Formula & Space group & Theory & Size of the largest magnetic moment inside any cobalt atomic sphere [μ_B] & Size of the largest magnetic moment inside any copper atomic sphere [μ_B] & Size of the largest magnetic moment inside any fluorine atomic sphere [μ_B] \\
\hline
triclinic Rb$_{2}$CuCo$_{3}$F$_{12}$ & P-1 & hybrid DFT (HSE06) & 3.19 & 0.82 & 0.14 \\